1. In₂AlGaSe₄ [I-42m]: r2SCAN density of electronic states g(E) within roughly 0.2 eV on either side of the Fermi level 0.031 states/eV per atom